First-principles data

Within PBEsol+DMFT, RuSi (Immm) is found to have a γ of 2.234 mJ/(mol K²).